Calculated properties

We ran HSE06 on a (10-14)-oriented surface of GdKS2 (R-3m) (terminated by S over KGd, from the bulk band edges) and found that its E_vac − E_CBM is 2.19 eV. We ran r2SCAN+rVV10 on C11H17N5S2 (P-1) and found that its occupation n_2p per C atom is 2.9, its occupied C 2p band center relative to the valence band maximum is -4.99 eV, its occupation n_1s per H atom is 0.7, its occupied H 1s band center relative to the valence band maximum is -5.23 eV, its occupation n_2p per N atom is 3.3 and its occupied N 2p band center relative to the valence band maximum is -4.19 eV. When C16H14O2 (P21212) is calculated with r2SCAN+rVV10 shifted to the HSE06 gap, the refractive index along the a axis at 589 nm is 1.67, the n (E ∥ b, λ = 589 nm) is 2.02 and the refractive index nc at 589 nm is 1.79. When an Au (111) coating on TaN-terminated Ta2N (−12−11) is calculated with r2SCAN+rVV10, the separation work is 3.07 J/m² and the interfacial separation is 2.23 Å. When Sr4SSe3 (Cmmm) is calculated with PBEsol, the incompressibility is 47 GPa. We ran PET-OMAD-S (machine-learned potential) on AlInZrNb (P4mm) and found that its wavenumber of the lowest-lying optical phonon at the Brillouin zone centre (negative if imaginary) is 104.7 cm^-1. We ran rev-vdW-DF2 on PbTlSe2 (R-3m) and found that its net spin moment is 0.00 Bohr magnetons per atom. We ran MACE-MPA-0 (machine-learned potential) on neutral antisite Al on the Au sublattice (site 1 of 3) in AlAu3Ba4 (Pmm2) (relative to the pure elements, supercell of 32 atoms) and found that its formation energy E_f is 1.20 eV. We ran r2SCAN+rVV10 on non-crystalline aluminum boron yttrium oxide (Al0.56B0.22Y0.22O1.5) (remark: a learned potential made the glass) and found that its average BEC of Al is 2.76 e, its average BEC of B is 2.20 e, its average BEC of O is -1.89 e and its average BEC of Y is 3.63 e. We ran r2SCAN on Sn2Cu2Sm (P4/nmm) and found that its ħω_p is 4.48 eV, its Fermi velocity vF (rms) is 6.96 ×10⁵ m/s, its λ × ρ0 is 18.0 ×10⁻¹⁶ Ω m², its lowest plasma frequency ωp is 3.76 eV, its ωp,max is 4.81 eV and its resistivity–mean free path product along the best axis is 16.0 ×10⁻¹⁶ Ω m². When SnPb4Se2Te3 (R3m) ((0001) biaxial strain, ε = -1.5%) is calculated with HSEsol+SOC, the strain energy is 2.898 meV atom⁻¹ and the avg. in-plane stress (+ = tension) is -0.811 GPa. We ran LDA on Li2KSb (R-3m) and found that its wavenumber of the lowest-lying optical phonon at the Brillouin zone centre (negative if imaginary) is 79.48 cm^-1. When mobile electrons in monoclinic barium bismuthate (C2/m) is calculated with HSE06 + SOC, the 300 K Seebeck coefficient when doped to 1e+18 carriers per cubic centimeter is -355 μV/K, the 300 K Seebeck coefficient when doped to 1e+19 carriers per cubic centimeter is -180 μV/K and the 300 K Seebeck coefficient when doped to 1e+20 carriers per cubic centimeter is -66 μV/K. When CsNi(CN)2Cl (I4/mmm) is calculated with r2SCAN, the ab-plane effective electron mass is 28 m_e and the electron effective mass along the c axis is 3.4 m_e. We ran r2SCAN+rVV10 with HSE06 band edges on a Te vacancy defect in InSiTe3 (P-31m) (growth conditions most conducive to defect formation) and found that its defect formation energy at mid-gap is 1.45 eV. When Ag16La4Ca4Si15Ge (I4mm) is calculated with r2SCAN, the near-Fermi-level density of states (DOS, window half-width ≈ 0.4 eV) is 0.267 states/eV per atom.